Cr5Ga in Cmmm by r2SCAN meta-GGA => nearest neighbours (Cr–Cr) 2.50 Å, nearest neighbours (Cr–Ga) 2.60 Å